{"formula": "Mn₂O₃F", "sg": "Cmcm", "xc": "r2SCAN+U", "magnetization [T]": 1.36}
{"formula": "Al₆Ni₆Hf", "sg": "Immm", "xc": "DFT-r2SCAN", "magnetization [T]": 0.053, "spin polarization at the Fermi level [%]": 26}